Within r2SCAN + spin-orbit coupling, orthorhombic Ba3SnO (Imma) (remark: The undoped crystal's own electrons and holes change the coefficient by 10 μV/K or more up to 10¹⁹ per cm³ at 300 K, up to 10²⁰ at 600 K and up to 10²⁰ at 900 K, and the second set's often at heavier doping and lower temperature too. Those values hang on the gap, and on giving electrons and holes the same relaxation time. r2SCAN can close a real gap) is found to have a thermoelectric power of the undoped crystal parallel to the c axis at 600 K of 30 μV K⁻¹ and a thermoelectric power of the undoped crystal parallel to the c axis at 900 K of 30 μV K⁻¹.
Within hybrid DFT (HSE06), trigonal TiWAlC (P-3m1) is found to have a bulk elastic modulus of 181 GPa.
Within DFT (r2SCAN), tetragonal SrPtZnAl2 (I4mm) (remark: metallic, and in good metals electrons carry most of the heat) is found to have an electronic part of the thermal conductivity at room temperature derived from the electrical resistivity via the W–F law of 38 W/m-K, a K/G of 2.19, a longitudinal sound velocity of 4.29 km s⁻¹, a transverse sound velocity of 2.29 km s⁻¹, a Debye sound velocity vD of 2.56 km s⁻¹, a Debye temp. of 279 K and a κL,min of 0.66 W/m-K.
tetragonal Be4HgTe5 (I-4m2) was studied in DFT (PBEsol), where its average electron effective mass equals 0.61 m_0.
Within DFT (r2SCAN), platinum silicide/silicon(111), with segregated Ti is found to have a specific interface energy γi of 0.51 J/m^2.
tetragonal Sr2Cu2IrO5 (I4/mmm) was studied in DFT (r2SCAN), where its maximum local magnetic moment equals 0.66 Bohr magnetons, its magnetisation μ0M equals 0.00 T, its abs(P(EF)) equals 0.00 % and its E(lowest non-FM order) − E(FM) equals -9 meV per magnetic atom.
MgCdSn2P4 (I-4) was studied in HSE06 + spin-orbit coupling, where its Seebeck coefficient S (undoped, DOS scattering, 900 K) equals -941 μV K⁻¹.
Within HSE06 + spin-orbit coupling, holes in rhombohedral Bi2Ge3Te6 (R-3m) is found to have a thermopower at 900 K for a doping level of 1e+20 cm⁻³ of 251 μV K⁻¹.
tetragonal Pd4PtCu5 (P4/mmm) was studied in DFT (r2SCAN), where its imaginary dielectric function ε2 (interband only) at 3 eV equals 9.9 and its imaginary dielectric function ε2 (interband only) at 5 eV equals 5.3.
Within DFT (r2SCAN), orthorhombic Ca2Ga3Si (Pmm2) is found to have a density of electronic states at εF of 0.25 per eV per atom.
CuAlTeSe (Cc) was studied in DFT (r2SCAN) (remark: signs depend on the cell's orientation), where its electro-optic coefficient r42 equals -1.57 pm/V, its electro-optic coefficient r51 equals 1.50 pm/V, its electro-optic coefficient r23 equals -1.39 pm/V, its electro-optic coefficient r13 equals 1.35 pm/V, its electro-optic coefficient r53 equals 1.05 pm/V and its electro-optic coefficient r31 equals 0.68 pm/V.
Within PET-OMAD-S (machine-learned potential), In2Ga2P3Sb (R3m) is found to have a lowest optical phonon frequency at Γ (imaginary shown as negative) of 40.60 cm-1.
Within DFT (r2SCAN), tetragonal SrMg4Rh2 (P42/mnm) is found to have a wavelength of the reflectance dip of 410 nm and a R_min at the reflectivity dip of 56 %.
Ag on Ta's site in Ag3TaS4 (P-43m) was studied in r2SCAN+rVV10 with HSE06 band edges (remark: further charges may be stable), where its E(2-/3-) - E_VBM equals 2.31 eV and its E_CBM - E(2-/3-) equals 0.46 eV.
Within MACE-MPA-0 (machine-learned potential), orthorhombic FeNbO4 (Cmmm) (remark: not the ground state) is found to have a bulk elastic modulus of 197 GPa.
Within DFT (r2SCAN), monoclinic BaCr(PO4)2 (11-2) (C2/m) (O-terminated, with O and 2 O beneath) is found to have an outward relaxation of surface O atoms relative to the slab center of -0.16 Å.
tetragonal Sc2IrO6 (P42/mnm) was studied in DFT (r2SCAN), where its density ρ equals 5.98 g/cm^3 and its atomization energy per atom equals 6.00 eV/atom.
Within DFT (r2SCAN), monoclinic Y6PdSe5 (C2/m) is found to have a density of electronic states at εF of 0.30 per eV per atom.
Within DFT (r2SCAN), monoclinic Sc2InGe (P21/m) is found to have an unscreened free-electron (Drude) plasma energy of 3.36 eV, a lowest unscreened intraband plasma energy over electric-field directions of 2.32 eV, a lowest plasmon frequency of 14.04 eV, an αs (opaque sample) of 51 %, a luminous transmittance of a 10 nm thick film of 28 % and a hyperbolic bandwidth of 0.00 eV.
Within r2SCAN+U, neutral v_Ni in inverse spinel NiAl2O4 (P4122) (Ni-rich regime) is found to have a change in net magnetic moment of 2 Bohr magnetons.
Within r2SCAN+rVV10, amorphous indium-antimony-selenium (15 at.% In, 5 at.% Sb and 80 at.% Se) (remark: a learned potential made the glass; this method failed its lab check; its conductivities tend to be low) is found to have an Allen-Feldman thermal conductivity at room temperature of 0.154 W/m-K and a Dth at room temperature of 0.114 mm²/s.
HfNbAl2 (P4/mmm) was studied in DFT (r2SCAN), where its average Bader charge of Hf equals 0.89 e, its average Bader charge of Nb equals -0.17 e and its average Bader charge of Al equals -0.36 e.
Within DFT (PBEsol), orthorhombic Ca2Ni2Al (Immm) is found to have a D(E) averaged from about 0.2 eV below to about 0.2 eV above EF of 0.554 states/eV per atom.
Within DFT (r2SCAN), cubic Mg2C (Fm-3m) is found to have an average Bader charge of Mg of 1.60 e and an average Bader charge of C of -3.20 e.